First-principles data

Within r2SCAN+rVV10, the (100) surface of C2H6K3O8P in P-1 (ending in H over half a plane of O and K) is found to have a position of filled surface states above the valence band edge of 0.23 eV and a mean of the two principal surface stresses (tension positive) of 0.3 N/m.

Within r²SCAN, a Mg3PtO2(BO3)2(11-1) slab in C2/m (terminated by O over 2 O) is found to have a position of filled surface states above the valence band edge of 0.64 eV, a lowest empty surface level below the bottom of the conduction band of 1.15 eV and a mean of the two principal surface stresses (tension positive) of 0.4 N/m.